Computed values

Compound, Symmetry, Theory, Result, experiment
zinc blende cadmium(II) telluride, -, PBEsol, highest phonon frequency as q → 0 including the nonanalytic term 162 1/cm; longitudinal-optical (LO) phonon frequency at the Brillouin zone center 162 1/cm, "zone-centre LO phonon 171 cm⁻¹ (bulk, unstrained, Raman)"
NiPtSi₄, P2₁2₁2, HSE06, volume 15 Å^3/atom, -
CuBi2, C2/m, r2SCAN+rVV10, "resistivity × MFP, worst axis 20.4 ×10⁻¹⁶ Ω m²", -
Ca₂Ni₃RhGe₄, P4̄m2, r²SCAN, 3d orbital population per Ni atom (occupied states) 8.9; mean energy of the filled nickel 3d states measured from the Fermi level -2.12 eV; 4d orbital population per Rh atom (occupied states) 8.4; mean energy of the filled rhodium 4d states measured from the Fermi level -3.05 eV; 4s orbital population per Ge atom (occupied states) 1.5; mean energy of the filled germanium 4s states measured from the Fermi level -9.04 eV, -